DFT (PBEsol) predicts that Pb$_{3}$BaF$_{8}$ [No. 221] has a unit cell volume of 210.9 Å³, a number of atoms in the cell of 12 and a volume per atom of 17.57 Å³. PBE0 gives CsCl-type TmAu [Pm-3m] a unit cell volume (Z = 1) of 44.26 Å³. DFT (PBE) predicts that Nb$_{3}$Ta$_{2}$N$_{5}$ [No. 187] has a unit cell volume of 109.4 Å³ and a number of formula units Z of 1. r²SCAN+rVV10 gives Rb2S5 [P212121] a unit cell volume (Z = 4) of 777.6 Å³. r2SCAN meta-GGA gives Ti5Ga [Cmmm] a unit cell volume of 198.7 Å³ and a number of atoms in the cell of 12. r2SCAN meta-GGA gives NpAlAcO$_{6}$ [No. 149] a unit cell volume of 130.6 Å³ and a number of formula units Z of 1. r2SCAN meta-GGA gives SrBrCl [No. 216] a unit cell volume (12 atoms) of 374.8 Å³. HISS gives W$_{2}$RuC$_{2}$N [No. 38] a unit cell volume (Z = 2) of 118.5 Å³.